r2SCAN+rVV10 predicts that As4 Cd5 Rb2 (space group Cmcm) has a pressure derivative of the band gap of 65.7 meV/GPa, a computed band-gap deformation potential dE_g/d ln V of -2.83 eV, a computed direct band gap deformation potential ∂E$_{g}$,dir/∂ln V of -2.83 eV and a bulk modulus of 43.1 GPa.
PBEsol gives Mo1 P1 Zr1 (space group P$\bar{6}$2m) an electron-phonon resistivity at 300 K of 52.3 micro-ohm cm.
r²SCAN gives Co3 Fe1 La2 Si4 (space group P$\bar{4}$m2) a Co 3d orbital occupancy per atom of 7.9, a mean energy of the filled cobalt 3d states measured from the Fermi level of -2.09 eV, a Si 3p orbital occupancy per atom of 3.0 and a mean energy of the filled silicon 3p states measured from the Fermi level of -3.23 eV.
PBEsol predicts that ordered CdSe$_{0.8}$Te$_{0.2}$ (space group R$\bar{3}$m) has a lowest zone-centre optic mode frequency (negative when imaginary) of 35.98 1/cm.
r²SCAN gives Ir1 Pt8 (space group I4/mmm) a shortest Pt–Pt bond length of 2.75 Å and a d$_{NN}$(Ir–Pt) of 2.76 Å.
optB88-vdW predicts that a Cu8 Fe1(110) slab (space group I4/mmm) (t$_{film}$ = 10.7 Å) (remark: not the ground state) has a work function of 4.54 eV.
r²SCAN gives Sb3O4F (space group P2/c) a cell volume per atom of 16.5 Å³/atom.
PET-MAD-S 1.6 (machine-learned potential) gives In1 Lu2 Se1 (space group R$\bar{3}$m) a lowest zone-centre optic mode frequency (negative when imaginary) of 81.03 1/cm.
r²SCAN predicts that ZnO (space group Pm-3n) has a compression modulus of 120 GPa. Measurements on ZnO (zincite, P63mc) find a bulk modulus of 141.1 GPa (adiabatic).
r²SCAN predicts that Ca2 In1 Pt4 Sb3 (space group P$\bar{4}$m2) has a ⟨V$_{Bader}$⟩(Ca) of 14.9 Å³, a ⟨V$_{Bader}$⟩(Pt) of 26.2 Å³, a ⟨V$_{Bader}$⟩(In) of 19.4 Å³ and a ⟨V$_{Bader}$⟩(Sb) of 23.0 Å³.
r²SCAN predicts that a Ba1 Fe2 P2(103) slab (space group I4/mmm) (terminated by Fe over P) has a γ$_{surf}$ of 0.85 J/m2.
r²SCAN predicts that Ac2B4O9 (space group P-1) has an O 2p orbital occupancy per atom of 4.8 and an occupied O 2p band center relative to the valence band maximum of -2.69 eV.
r2SCAN+U+rVV10 predicts that iron tetrafluoride (space group P2$_{1}$/c) has a magnetization M of 0.00 μB per atom.
r²SCAN gives Cu1 P1 S2 Sc2 (space group R3m) a magnetization M of 0.00 μB per atom.
PBE+D3 predicts that sodium trihydrogen selenite (space group P2$_{1}$/c) has a computed smallest direct gap of 4.36 eV. Measurements on NaH3Se2O6 (P21/c) find an optical gap of 4.95 eV (α, single crystal, 293 K, optical absorption edge).
r²SCAN predicts that raspite (lead tungstate) (space group P2$_{1}$/c) (temp. 300 K) has an a-axis κ$_{ph}$ within one 100 nm crystallite of 1.1 W/(m K), an intragranular κ$_{lat}$ along the b axis (grain size 100 nm) of 1.5 W/(m K) and a grain-interior phonon thermal conductivity parallel to c at 100 nm grain size of 0.83 W/(m K).
r²SCAN gives Ge1 Rh3 V2 (space group Cmmm) a ΔH$_{f}$ of -0.45 eV per atom.
HSE06 + spin-orbit coupling predicts that Ca1 In4 Rh1 (space group Pmma) has an a-axis electrical conductivity per relaxation time σ/τ of the undoped material at 300 K of 190 ×10¹⁸ per Ω m s, an a-axis electrical conductivity per relaxation time σ/τ of the undoped material at 600 K of 190 ×10¹⁸ per Ω m s, an a-axis electrical conductivity per relaxation time σ/τ of the undoped material at 900 K of 200 ×10¹⁸ per Ω m s, an intrinsic electrical conductivity in the b direction divided by the relaxation time at 300 K of 470 ×10¹⁸ per Ω m s, an intrinsic electrical conductivity in the b direction divided by the relaxation time at 600 K of 460 ×10¹⁸ per Ω m s and an intrinsic electrical conductivity in the b direction divided by the relaxation time at 900 K of 460 ×10¹⁸ per Ω m s.
HSE06 gives Li1 Mg1 Mo1 O6 Y1 (space group P2$_{1}$) a computed bandgap energy of 4.16 eV.
HSE06+D3(BJ) predicts that Cu2SiO3 (space group Cmc21) (+1.6% biaxial strain in the (100) plane, other dimensions held) has a lowest zone-centre optic mode frequency (negative when imaginary) of 59.85 1/cm.
r2SCAN+rVV10 gives CsZn2ScBr8 (space group R-3) an electron band mass of 3.20 m_e.
HSE06 predicts that a vacancy on the O sublattice in monoclinic hafnium oxide has an ε(2−/−) − E$_{v}$ of 5.64 eV and an E$_{c}$ − ε(2−/−) of 0.05 eV.
r2SCAN+D3(BJ) gives F4 O2 Rb2 Se1 (space group I4/mmm) (remark: without LO-TO splitting) a highest-frequency Γ mode without LO–TO splitting of 882 1/cm.
r²SCAN predicts that rhombohedral europium oxyfluoride (temp. 600 K) has a wavenumber below which modes carry 50% of the heat in a polycrystal with 100 nm grains of 86 1/cm and a wavenumber below which modes carry 90% of the heat in a polycrystal with 100 nm grains of 230 1/cm.